DFT results

Calculations on CaPbS2 (space group P4/nmm, #129) with HSE06, on r2SCAN's cells yield a HSE06 gap's change for 1% of stretch in the plane of 75 meV.